Computed values

formula	space group	case	method	remark	result
BaEuMnS₃	Cmcm, #63	-	r2SCAN+rVV10	-	net moment 0.33 μB per atom
orthorhombic titanium digermanide (010) grown on hexagonal lithium arsenide (0001)	-	-	r2SCAN+rVV10	-	shortest distance across 2.54 Å; interface dipole 2.01 eV
Cs₂AmO₄	I4/mmm, #139	-	r²SCAN	-	electrons per atom (filled shells, O 2p) 4.7; band centre from the valence band top (filled shells, O 2p) -2.54 eV
amorphous Y2O3	-	Yb on Y's site	HSE06	this method missed its lab check; a learned potential made the glass	standard deviation over sites of the vertical level above valence band (charge -1 to 0) 0.17 eV